Simulation summary

r²SCAN+rVV10 predicts that BaNb₄O₆(001) on ZnSe(100), lattice match 2 (remark: this method failed a lab check: work of separation) has a work of separation of 1.06 J/m².

r²SCAN+rVV10 predicts that HfS₃(001) on Ca₂Nb₂O₇(110) has a work of separation of 0.293 J/m², a shortest distance across of 2.86 Å and an interface dipole of -0.217 eV.

r²SCAN+rVV10 predicts that C40-structured TaSi₂(11−21) with an Ag(001) overlayer has a work of separation of 2.23 J/m², a work of adhesion (at most twice the metal's surface energy) of 2.23 J/m², a contact angle of 44 degrees and a spacing of 2.08 Å.

r²SCAN+rVV10 gives B-type pentoxide-structured Nb₂O₅(110) with a Ni(111) overlayer (remark: this method failed a lab check: a work of adhesion's change between two substrates) a work of separation of 1.36 J/m², a work of adhesion (at most twice the metal's surface energy) of 1.36 J/m² and a contact angle of 117 degrees.

r²SCAN+rVV10 gives Mg₃NF₃(100) on AgIn₅Se₈(001) a work of separation of 0.498 J/m², a shortest distance across of 2.25 Å and an interface dipole of -0.421 eV.

r²SCAN+rVV10 gives Ta₂C(10-10) on TiSi₂(010) (Cmcm) a work of separation of 4.65 J/m², a shortest distance across of 2.46 Å and a contact potential of -1.05 eV.

r²SCAN+rVV10 gives Na(100) on CoCr₂O₄(100) (remark: this method failed a lab check: work of separation) a work of separation of 1.80 J/m².

r²SCAN+rVV10 gives SrGa₄(112) on InGaAs₂(100) [zincblende (110)] (remark: this method failed a lab check: work of separation) a work of separation of 1.05 J/m².